Calculated properties

compound  space group  case  functional  result
Cs3RbK2Au3Cl3  Cm  -  DFT (r2SCAN)  highest zone-centre vibration of the computed cell 124.2 cm⁻¹; energy of mixing from CsRbAuCl and CsKAuCl in the R3m structure 0.880 meV/atom
rhombohedral Ag3Li3O8Sb2  No. 146  -  MACE-MPA-0 (machine-learned potential)  highest zone-centre vibration of the computed cell 694.0 cm⁻¹
monoclinic Rb3SeTaTe3  No. 8  Cm atomic arrangement with 47% mixed pairs  PET-OMat-S (machine-learned potential)  highest zone-centre vibration of the computed cell 274.8 cm⁻¹
monoclinic MgS3SeZn3  No. 8  -  DFT (r2SCAN)  highest zone-centre vibration of the computed cell 355.8 cm⁻¹